Computed values

With HSE06 + SOC, we obtain for mobile electrons in TaNiTe5 (Cmcm, No. 63) a highest power factor over relaxation time (300 K) of 0.016 ×10¹⁰ W/(m K² s), a highest power factor over relaxation time (600 K) of 0.11 ×10¹⁰ W/(m K² s) and a highest power factor over relaxation time (900 K) of 0.29 ×10¹⁰ W/(m K² s).
Calculations on electrons in HfCuGe (I4/mmm) with HSE06 + SOC yield a highest power factor over relaxation time (300 K) of 0.14 ×10¹⁰ W/(m K² s), a highest power factor over relaxation time (600 K) of 0.36 ×10¹⁰ W/(m K² s) and a highest power factor over relaxation time (900 K) of 0.34 ×10¹⁰ W/(m K² s).
With HSE06 + SOC, we obtain for mobile holes (h⁺) in scandium orthotantalate (P2_1/c, No. 14) a highest power factor over relaxation time (300 K) of 6.3 ×10¹⁰ W/(m K² s), a highest power factor over relaxation time (600 K) of 18 ×10¹⁰ W/(m K² s) and a highest power factor over relaxation time (900 K) of 32 ×10¹⁰ W/(m K² s).
With r2SCAN + SOC, we obtain for mobile holes (h⁺) in gallium sesquitelluride (Imm2, No. 44) (remark: The undoped crystal's own electrons and holes change the coefficient by 10 μV/K or more up to 10¹⁸ per cm³ at 600 K and up to 10¹⁹ at 900 K, and the second set's often at heavier doping and lower temperature too. Those values, of which some even have their sign reversed, hang on the gap, and on giving electrons and holes the same relaxation time. r2SCAN usually makes a gap too narrow. HSE06 gives these bands a gap of 0.92 eV) a highest power factor over relaxation time (300 K) of 11 ×10¹⁰ W/(m K² s), a highest power factor over relaxation time (600 K) of 21 ×10¹⁰ W/(m K² s) and a highest power factor over relaxation time (900 K) of 30 ×10¹⁰ W/(m K² s).
Calculations on mobile electrons in Li3LaBi2 (P-3m1, No. 164) with HSE06 + SOC yield a highest power factor over relaxation time (with a coefficient of at least 100 microvolt per K, 900 K) of 47 ×10¹⁰ W/(m K² s).
With r2SCAN + SOC, we obtain for mobile holes (h⁺) in yttrium oxyorthogermanate (C2/c, No. 15) a highest power factor over relaxation time (300 K) of 10 ×10¹⁰ W/(m K² s) and a highest power factor over relaxation time (600 K) of 10 ×10¹⁰ W/(m K² s).
Calculations on mobile holes (h⁺) in Ba3Ta2O8 (R-3m, No. 166) with r2SCAN + SOC (remark: The holes are so heavy that they may hop rather than move in bands, which the calculation assumes) yield a highest power factor over relaxation time (300 K) of 19 ×10¹⁰ W/(m K² s), a highest power factor over relaxation time (600 K) of 19 ×10¹⁰ W/(m K² s) and a highest power factor over relaxation time (900 K) of 17 ×10¹⁰ W/(m K² s).
Calculations on holes in AgBi2CuO2Se2 (P-4m2) with r2SCAN + SOC (remark: The undoped crystal's own electrons and holes change the coefficient by 10 μV/K or more up to 10¹⁹ per cm³ at 600 K and up to 10²⁰ at 900 K, and the second set's often at heavier doping and lower temperature too. Those values, of which some even have their sign reversed, hang on the gap, and on giving electrons and holes the same relaxation time. r2SCAN usually makes a gap too narrow. HSE06 gives these bands a gap of 0.83 eV) yield a highest power factor over relaxation time (300 K) of 26 ×10¹⁰ W/(m K² s), a highest power factor over relaxation time (600 K) of 49 ×10¹⁰ W/(m K² s) and a highest power factor over relaxation time (900 K) of 60 ×10¹⁰ W/(m K² s).
With r2SCAN + SOC, we obtain for electrons in Ba2LaBiO6 (C2/m) a highest power factor over relaxation time (with a coefficient of at least 100 microvolt per K, 300 K) of 3.3 ×10¹⁰ W/(m K² s).
Calculations on mobile holes (h⁺) in (NH4)2NaGaF6 (Fm-3m, No. 225) with HSE06 + SOC (remark: The holes are so heavy that they may hop rather than move in bands, which the calculation assumes) yield a highest power factor over relaxation time (300 K) of 20 ×10¹⁰ W/(m K² s), a highest power factor over relaxation time (600 K) of 21 ×10¹⁰ W/(m K² s) and a highest power factor over relaxation time (900 K) of 20 ×10¹⁰ W/(m K² s).
Calculations on mobile holes (h⁺) in ZrPN3 (C2/c, No. 15) with r2SCAN + SOC yield a highest power factor over relaxation time (300 K) of 6.7 ×10¹⁰ W/(m K² s), a highest power factor over relaxation time (600 K) of 17 ×10¹⁰ W/(m K² s) and a highest power factor over relaxation time (900 K) of 27 ×10¹⁰ W/(m K² s).
Calculations on electrons in CuScZrSe4 (Imma) with HSE06 + SOC yield a highest power factor over relaxation time (300 K) of 4.1 ×10¹⁰ W/(m K² s), a highest power factor over relaxation time (600 K) of 15 ×10¹⁰ W/(m K² s) and a highest power factor over relaxation time (900 K) of 30 ×10¹⁰ W/(m K² s).